{"formula": "Au₃Co₂Zr₃", "sg": "P6̄2m", "xc": "r2SCAN", "elastic stiffness C11 [GPa]": 251, "elastic stiffness C12 [GPa]": 105, "elastic stiffness C13 [GPa]": 104, "elastic stiffness C33 [GPa]": 208, "elastic stiffness C44 [GPa]": 64.6}